Computed values

We ran DFT-PBEsol on AlV<sub>2</sub> in Cmcm (at 9 GPa) and found that its volume is 13.0 Å³/atom.

We ran DFT-r2SCAN on Sn<sub>2</sub>Ni<sub>2</sub>NbMg in R3m and found that its colour CIELAB (L*) is 76, its colour CIELAB (a*) is -4, its colour CIELAB (b*) is 2 and its colour CIELAB (C*) is 5.

We ran DFT-r2SCAN on Pd<sub>3</sub>RhB<sub>2</sub> in Pm and found that its volume is 12.5 Å³/atom.

We ran DFT-r2SCAN on CuBaNaF<sub>6</sub> in P312 and found that its distance to the next valence band of its spin is 0.00 eV.

When Au<sub>2</sub>EuSrSb<sub>2</sub> in P-3m1 is calculated with r²SCAN+rVV10, the field gradient Vzz (Sb) is -23.4 ×10²¹ V/m², the field gradient's asymmetry (Sb) is 0.00, the quadrupole coupling size (Sb) is 308 MHz and the highest NQR line (Sb) is 92.3 MHz.

When holes in Sn<sub>2</sub>O<sub>3</sub> in R-3 is calculated with r²SCAN+SOC, the Seebeck coefficient at 900 K (doping 1e+18 per cm³) is 609 μV/K, the Seebeck coefficient at 900 K (doping 1e+19 per cm³) is 412 μV/K, the Seebeck coefficient at 900 K (doping 1e+20 per cm³) is 226 μV/K and the Seebeck coefficient at 900 K (doping 1e+21 per cm³) is 108 μV/K.

We ran r²SCAN with HSE06 band edges on a substitutional O impurity at the S site in DyPS4 in I41/acd (Wyckoff site 32g, x = 0.07, y = 0.0, z = 0.84, growth conditions minimizing the defect's E_form) and found that its formation energy with Fermi level in mid gap is 0.63 eV.

When Nb2MoPd in P4/mmm is calculated with DFT-PBEsol, the lowest optical phonon at the zone centre (negative if imaginary) is 130.9 cm⁻¹.

We ran r²SCAN+rVV10 on Zr4GeTe5 in R-3m and found that its bulk modulus is 39 GPa.

We ran DFT-PBEsol on Ga<sub>2</sub>CoSc<sub>2</sub> in Amm2 and found that its formation energy is -0.55 eV/atom.

When YCeP<sub>2</sub> in R-3m is calculated with DFT-r2SCAN, the nearest neighbours (Y–P) is 2.87 Å and the nearest neighbours (Ce–P) is 2.93 Å.

When CdZnSe2 in R3m is calculated with HSE06+SOC, the undoped Seebeck coefficient (a, 900 K) is -584 μV/K and the undoped Seebeck coefficient (c, 900 K) is -795 μV/K.

We ran r²SCAN+rVV10 with HSE06 band edges on a F atom occupying a Se lattice site in Ag<sub>3</sub>SbSe<sub>2</sub>S<sub>2</sub> in C2 (under the most favorable growth conditions for the defect) and found that its formation energy with Fermi level in mid gap is 1.11 eV.

When ordered Ba<sub>0.75</sub>Ca<sub>0.25</sub>O in R-3m is calculated with DFT-HSE06, the magnetic moment is 0.00 μB/atom.

We ran revTPSS on Ta<sub>5</sub>PbC<sub>3</sub>Ge<sub>3</sub> in P3m1 (remark: doubtful: it includes the strain energy of another functional's geometry) and found that its formation energy is 0.21 eV/atom.

We ran r²SCAN+U on MnBaTeO<sub>6</sub> in P312 and found that its percent change of axes for 1 percent of volume (a) is 0.22 and its percent change of axes for 1 percent of volume (c) is 0.57.